First-principles data

DFT (r2SCAN) run on Hf2Rh2Au [P4/mbm, #127] finished: unit cell volume = 176.1 Å³, number of formula units Z = 2
hybrid DFT (HSE06) run on Ca3SiO [Pnma] finished: cell volume (Z = 4) = 418.3 Å³
PBE+U run on pyrochlore Hg2Ni2OF6 finished: volume of the unit cell (88 atoms) = 1161 Å³
DFT (PBEsol) run on NaK2AlF6 [Fm-3m] finished: cell volume (Z = 4) = 535.5 Å³